Calculated properties

[r2SCAN meta-GGA] CuAuF6 in R-3: net magnetic moment = 0.0 μB per atom
[r²SCAN+rVV10] Tl3CrSn2Se6 in C2/m: sizes of spin moments (with spin-orbit coupling, Cr) = 2.78 μB, net spin moment (with spin-orbit coupling) = 2.17 μB per formula unit
[PBEsol+DMFT] CuSnO2 in C2/m: calculated band gap = 1.9 eV
[HISS] (010) ordered In0.2Ga0.4Al0.4Sb surface in Cm, d_slab = 4.4 Å: calculated band gap = 1.9 eV
[r2SCAN meta-GGA] La2LuScO6 in P21/c: lattice constant a = 5.746 Å, lattice constant b = 5.908 Å, lattice constant c = 10.03 Å, density = 7.053 g/cm³, mean distance to the nearest neighbour = 2.176 Å, β of the conventional cell = 124.8 °
[r²SCAN+rVV10] amorphous Si0.52Al0.36B0.12O1.76 (remark: a learned potential made the glass): harmonic heat capacity (100 K) = 0.264 J/(g K), harmonic heat capacity (150 K) = 0.422 J/(g K), harmonic heat capacity (200 K) = 0.558 J/(g K), harmonic heat capacity (250 K) = 0.672 J/(g K), harmonic heat capacity (300 K) = 0.767 J/(g K), harmonic heat capacity (400 K) = 0.911 J/(g K)
[r2SCAN meta-GGA] Ca3Sc2O6 in I4/mmm: volume = 14 Å³ per atom
[r2SCAN meta-GGA] MgNi2O3(O2) in Cmcm, (001) facet, terminated by O over Ni: tensile surface stress averaged over directions = 1.6 N/m
[r2SCAN meta-GGA] Sn in place of Ga at the interface of Pt(001) on GaAs(001), 0.78×10¹⁴ per cm² (remark: an idealized interface; this method failed its lab check on Si and Ge): shift of the electron barrier (doped less clean) = 0.08 eV
[r²SCAN with HSE06 band edges] interface between V3Si and AlSb(001) (remark: this method failed a lab check: a barrier's change between two contacts on one III–V crystal; this method failed a lab check: a barrier's change between two nitrides or other such compounds on Si or Ge): electron barrier = 0.98 eV, hole barrier = 0.59 eV
[r²SCAN with HSE06 band edges] SrGa2Si2O8 in C2/c, Li_Sr, growth conditions most conducive to defect formation (remark: further charges may be stable): formation energy with Fermi level at valence band top (charge 0) = 2.48 eV, formation energy with Fermi level at valence band top (charge -1) = 4.31 eV
[r²SCAN+rVV10] Re(0001)/Mo2C(111): work of separation = 4.17 J/m², work of adhesion (at most twice the metal's surface energy) = 4.17 J/m², contact angle = 72 degrees, spacing = 1.64 Å
[B3LYP] Bi2CdS4 in C2/m: formation energy = -0.5 eV per atom
[HSE06 hybrid DFT] Ti3MoAl2 in P4/mmm, P = 2 GPa: calculated band gap = 0.0 eV
[r2SCAN meta-GGA] Ac2Zr2O7 in Fd-3m, at 300 K: frequency below which heat is carried in 100 nm grains (50%) = 75 cm-1, frequency below which heat is carried in 100 nm grains (90%) = 276 cm-1
[r²SCAN+U shifted to the HSE06 gap] K2CoSnO4 in I-4: refractive index at 589 nm (across c) = 1.85, refractive index at 589 nm (along c) = 1.82
[optPBE-vdW] AuNiS2 in P2/c: density of states within about 0.2 eV of the Fermi level = 0.582 states/eV per atom
[r2SCAN meta-GGA] α-cristobalite silicon(IV) oxide, 300 K: cubic forces at classical thermal displacements percent of harmonic = 12
[r²SCAN+U] Y2NiB4O10 in P21/c: volume = 9 Å³ per atom
[r²SCAN+rVV10] Th3IrTe2 in C2/m: shear modulus = 36 GPa, Young's modulus = 91 GPa
[HSE06 hybrid DFT] (110) MgZnPtO4 surface in Imma, terminated by a half layer of Zn over 2 O, from the bulk band edges: surface ionization energy = 6.3 eV
[r2SCAN meta-GGA] Ag3Zn2Ga in Cmcm: volume = 16 Å³ per atom
[r²SCAN+rVV10] TlPuSiS4 in P-1: mean Bader charge (Tl) = 0.70 e, mean Bader charge (Pu) = 1.86 e, mean Bader charge (Si) = 2.69 e, mean Bader charge (S) = -1.31 e
[r2SCAN meta-GGA] Sc2O in I41/amd: nearest neighbours (Sc–O) = 2.19 Å